Calculated properties

formula & symmetry & system & method & remark & calculated bandgap energy [eV] & experiment \\
\hline
YLiTe$_2$ & P3m1, trigonal & - & DFT-LDA & - & 1.13 & - \\
CdS & P63mc & - & GLLB-SC & - & 2.39 & CdS (sphalerite, F-43m): band gap = 2.4 eV \\
spinel MgV2O4 & Fd-3m & - & LDA+SOC & not the ground state & 0.00 & - \\
CuZnGe & F-43m & on the lattice of AuZnGe & r²SCAN+SOC & - & 0.00 & - \\
C16H13BrN2O3 & Cc & - & r²SCAN+rVV10 & - & 2.52 & - \\
Li$_5$AsO & Ama2, orthorhombic & - & r²SCAN+rVV10 & - & 2.05 & - \\
RuSi$_2$ & P4/mmm, tetragonal & - & r2SCAN meta-GGA & - & 0.00 & - \\
BiLi$_3$S$_4$ & I$\bar{4}$2m, tetragonal & - & HSE06 hybrid DFT & - & 2.11 & - \\